First-principles data

When a-Te-Ge-Sb (14 at.% Ge and 5 at.% Sb, balance Te) is calculated with r2SCAN+rVV10 (remark: a learned potential made the glass; its conductivities tend to be high), the minimum thermal conductivity at room temperature (Cahill-Pohl model) is 0.23 W/(m K), the high-temperature limit of the Cahill-Pohl minimum thermal conductivity is 0.23 W/(m K), the vL is 2.17 km s⁻¹ and the shear wave velocity is 1.19 km s⁻¹.